Calculated properties

CaBiGaB2O7 in Cmm2 | r2SCAN meta-GGA | refractive index for polarisation parallel to the a-axis 2.007 | refractive index n_b (E ∥ b) 1.928 | refractive index n_c (E ∥ c) 1.995
SrPtTeO6 in P312, trigonal | r2SCAN meta-GGA | ordinary index of refraction n_o (E ⊥ c) 2.137 | refractive index n_c (E ∥ c) 1.744
SbSeS5 in P1, triclinic | r2SCAN and r2SCAN+rVV10 | RI for light linearly polarised in the direction θ = 80° (from z), φ = −129° (from x) 2.250 | RI for light linearly polarised in the direction θ = 17° (from z), φ = 105° (from x) 2.432 | RI for light linearly polarised in the direction θ = 76° (from z), φ = −37° (from x) 2.516
ordered Hg0.5Zn0.5S in Pna21, orthorhombic | r2SCAN meta-GGA | refractive index for polarisation parallel to the a-axis 2.576 | refractive index n_b (E ∥ b) 2.623 | refractive index n_c (E ∥ c) 2.635